First-principles data

compound & space group & system & method & remark & result \\
\hline
Ni2CoS4 & Imma & - & r2SCAN & - & states at the Fermi level per eV per atom of its element (Ni 3d) 0.53; states at the Fermi level per eV per atom of its element (Co 3d) 0.48; states at the Fermi level per eV per atom of its element (S 3p) 0.34 \\
BiSc3Te2 & R-3m & - & r²SCAN+rVV10 & - & density 6.40 g/cm³; energy above competing phases 4 meV/atom; cohesive energy 4.57 eV/atom; states at Fermi level 0.45 per eV per atom \\
InVO4 & Cmcm & Ni on In's site & r²SCAN with HSE06 band edges & - & unpaired electrons (charge +1) 0.00; unpaired electrons (charge 0) 1; unpaired electrons (charge -1) 2 \\
zinc tantalum oxide (Zn4Ta2O9) & P-3c1, #165 & - & r2SCAN & - & electron density of states mass 0.56 m_e; effective density of conduction states at 300 K 1.1e+19 per cm³; distance to the next conduction band 0.24 eV; hole mass 1.7 m_e; hole density of states mass 2.7 m_e; effective density of valence states at 300 K 1.1e+20 per cm³ \\
wurtzite AlN & P6_3mc, #186 & hydrogen–hafnium complex (H_i–Hf_Al) & HSE06 & - & metastable transition level above valence band (+2/+1) 3.43 eV; metastable transition level below conduction band (+2/+1) 2.17 eV; metastable transition level above valence band (+1/0) 1.34 eV; metastable transition level below conduction band (+1/0) 4.26 eV \\
SnGeO4 & Cmmm, #65 & aluminum on the germanium site (Al_Ge) & r²SCAN with HSE06 band edges & further charges may be stable & emission width at 300 K (electron capture at charge 0) 0.67 eV \\
lithium tantalum niobium oxide (Li2TaNbO6) & R3, #146 & - & r2SCAN & - & hole Frohlich coupling 3.61; hole polaron binding 320 meV; hole polaron mass 5.2 m_e; mean longitudinal polar phonon 84 meV \\
Na2WO2F4 & Pbcn, #60 & - & r2SCAN & - & electron mass (along c) 6.8 m_e; electron mass (along a) 8.9 m_e \\
potassium neptunium plutonium oxide (K2NpPuO6) & Fm-3m, #225 & - & r2SCAN & - & electron density of states mass 4.4 m_e; effective density of conduction states at 300 K 2.3e+20 per cm³; distance to the next conduction band of its spin 0.03 eV; hole mass 28 m_e; hole density of states mass 15 m_e; effective density of valence states at 300 K 1.4e+21 per cm³ \\
HfTiSbP & P6_3mc, #186 & - & r2SCAN & - & electrons per atom (filled shells, Sb 5p) 3.6; band centre from the Fermi level (filled shells, Sb 5p) -3.07 eV; electrons per atom (filled shells, P 3p) 3.8; band centre from the Fermi level (filled shells, P 3p) -4.25 eV \\
NbCoGa2 intermetallic & P4/mmm, #123 & - & PET-OMat-S (machine-learned potential) & - & shear modulus (Hill average) 65.62 GPa; Young's modulus (Hill average) 172.1 GPa; elastic constant C11 234.9 GPa; elastic constant C12 100.3 GPa; elastic constant C13 125.9 GPa; elastic constant C33 197.1 GPa \\
C4H2O4 & P21/m & - & r²SCAN+rVV10 & - & mean Bader charge (C) 0.90 e; mean Bader charge (H) 0.66 e; mean Bader charge (O) -1.23 e \\
cubanite (CuFe2S3) & Pnma, #62 & - & r2SCAN & - & isochoric specific heat at 298 K 0.494 J/(g K) \\
CuIn2 & Fm-3m & - & PBEsol & - & bulk modulus 70 GPa \\
RhPtAg intermetallic & P4/nmm, #129 & - & r2SCAN & - & states at Fermi level with spin-orbit coupling 0.78 per eV per atom \\
rubidium scandium fluoride (Rb3Sc2F9) & R-3c, #167 & - & r²SCAN shifted to the HSE06 gap & - & refractive index at long wavelengths 1.46; electronic permittivity 2.14; refractive index at 589 nm 1.47; birefringence at long wavelengths 0.021; birefringence at 589 nm 0.022; Abbe number 91 \\
Fm-3m Al(111) on C2/c Ta6S(001) & - & - & r²SCAN+rVV10 & - & work of separation 4.14 J/m²; shortest distance across 2.57 Å; contact potential 0.471 eV \\
TiNbPd8 & P4/m & at 6 GPa & r2SCAN & - & density of states within about 0.2 eV of the Fermi level 0.820 states/eV per atom \\
stannite Cu2CdSnS4 & - & europium on the cadmium site (Eu_Cd), in the growth regime where the defect forms most readily & r²SCAN with HSE06 band edges & - & formation energy with Fermi level at valence band top (charge 0) 1.08 eV \\
CuZr2Te4 & Fd-3m & - & r²SCAN+rVV10 & - & formation energy -0.83 eV/atom \\
3R-MoTe2 & R3m, #160 & hole-type charge carriers & HSE06 + spin-orbit coupling & - & highest power factor over relaxation time (300 K) 12 ×10¹⁰ W/(m K² s); highest power factor over relaxation time (600 K) 26 ×10¹⁰ W/(m K² s); highest power factor over relaxation time (900 K) 46 ×10¹⁰ W/(m K² s) \\
Ba2PdGa3Al4 & P-4m2 & - & r2SCAN & - & interband ε2 (0.5 eV) 44; interband ε2 (0.75 eV) 46; interband ε2 (1 eV) 26; interband ε2 (1.25 eV) 16; interband ε2 (1.5 eV) 21; interband ε2 (2 eV) 27 \\
C15H15BrN4 & P21/m & - & r²SCAN+rVV10 & - & electron density of states mass 7.6 m_e; effective density of conduction states at 300 K 5.2e+20 per cm³; distance to the next conduction band 0.00 eV; hole mass 8.2 m_e; hole density of states mass 9.5 m_e; effective density of valence states at 300 K 7.3e+20 per cm³ \\
Ba2Mn3Sb2O2(101) slab & I4/mmm, #139 & a half layer of MnO termination above Sb & r2SCAN & - & work function 3.21 eV \\
MnRh4Ga3 intermetallic & R-3m, #166 & - & r2SCAN & - & interband ε2 (0.5 eV) 21; interband ε2 (0.75 eV) 25; interband ε2 (1 eV) 27; interband ε2 (1.25 eV) 23; interband ε2 (1.5 eV) 20; interband ε2 (2 eV) 18 \\
thallium copper telluride (TlCu2Te2) & I4/mmm, #139 & - & the Boltzmann equation for a metal (r²SCAN, scaled by Ziman's formula, with PBEsol's spin-orbit correction) & - & phonon-limited resistivity at 77 K by Ziman's formula in r2SCAN, with any correction for spin-orbit coupling 10.03 μΩ cm \\
calcium indium selenide (CaInSe2) & P4/mmm, #123 & - & r²SCAN+rVV10 & - & formation energy -1.43 eV/atom \\
copper cadmium indium sulfide (CuCd2InS4) & I-42m, #121 & - & r2SCAN & - & energy above hull 11 meV/atom; cohesive energy 3.25 eV/atom; density 4.75 g/cm³ \\
ZrWCoSi2 & I-4m2 & +1.5% biaxial strain in the (001) plane & PBEsol & - & magnetic moment 0.19 μB/atom \\
calcium ruthenium boride (CaRuB) & P-6m2, #187 & - & r2SCAN & - & absorption of a small sphere in water (400 to 700 nm) 16 μm²/μm³; absorption of a small sphere in water (700 to 1350 nm) 7.7 μm²/μm³ \\
Zr4AgIn intermetallic & P2/m, #10 & - & LDA & - & density of states within about 0.4 eV of the Fermi level 0.945 states/eV per atom \\
MnGe2Te2F2 & P-4m2, #115 & - & r2SCAN & - & gap slope with pressure -5.1 meV/GPa; calculated gap slope with log volume 0.29 eV; log moment slope with log volume 0.22; hydrostatic bulk modulus 56.7 GPa \\